At the r2SCAN+D3(BJ) level, TaZrHfTe$_{6}$ in Cm, No. 8 shows a unit cell volume (Z = 2) of 528.1 Å³.
According to DFT (r2SCAN), Ga$_{3}$Sc$_{2}$N$_{5}$ in P3m1, No. 156 has a cell volume of 912.0 Å³ and a number of formula units Z of 8.
According to r2SCANh, Ti$_{5}$Sr$_{2}$Ba$_{3}$O$_{15}$ in C2/m, No. 12 has a unit cell volume of 615.5 Å³ and a number of formula units Z of 2.
At the DFT (r2SCAN) level, MgAgBi in P63mc shows a unit cell volume of 147.5 Å³ and a number of formula units Z of 2.
At the DFT (r2SCAN) level, Cr$_{2}$MoV$_{3}$W$_{2}$ in I4mm, No. 107 shows a volume of the conventional unit cell of 219.3 Å³ and a number of formula units Z of 2.
At the r2SCAN+U level, Mn$_{4}$KNCl$_{6}$ in F$\bar{4}$3m, No. 216 shows a unit cell volume of 1184 Å³ and a number of atoms in the cell of 48.
According to DFT (PBE), AlGaP$_{2}$ in R3m, No. 160 has a unit cell volume (hexagonal axes) of 1001 Å³ and a number of formula units Z of 12.
According to r2SCAN+D3(BJ), krypton in Fm$\bar{3}$m, No. 225 has a cell volume of 185.2 Å³, a number of atoms in the cell of 4 and a volume per atom of 46.31 Å³.
According to DFT (r2SCAN), gallium vanadate in I$\bar{4}$, No. 82 has a cell volume V (12 atoms) of 234.2 Å³ and a volume per atom of 19.52 Å³.
At the GFN1-xTB (tight binding) level, gallium phosphide in P4$_{2}$/mnm, No. 136 shows a unit cell volume of 189.5 Å³ and a number of formula units Z of 4.
At the DFT (r2SCAN) level, In$_{3}$Ti$_{3}$Sc in P6$_{3}$/m, No. 176 shows a unit cell volume (14 atoms) of 281.5 Å³ and a volume per atom of 20.11 Å³.
At the rev-vdW-DF2 level, Ag$_{8}$BrCl in P4/nmm, No. 129 shows a unit cell volume (20 atoms) of 399.6 Å³.
According to hybrid DFT (HSE06), Sr$_{4}$SSe$_{3}$ in Cmmm, No. 65 has a cell volume V of 479.8 Å³, a number of formula units Z of 2 and a volume per atom of 29.99 Å³.
At the DFT (PBEsol) level, HfSc$_{2}$PbO$_{6}$ in P4/mmm, No. 123 shows a cell volume (10 atoms) of 124.6 Å³ and a volume per atom of 12.46 Å³.
According to r2SCAN+rVV10, Ta$_{8}$TiTe in P4/nmm, No. 129 has a unit-cell volume (20 atoms) of 375.2 Å³ and a volume per atom of 18.76 Å³.
At the r2SCAN+rVV10 level, NaHgZn2InTe5 in P212121 shows a unit-cell volume (40 atoms) of 1222 Å³.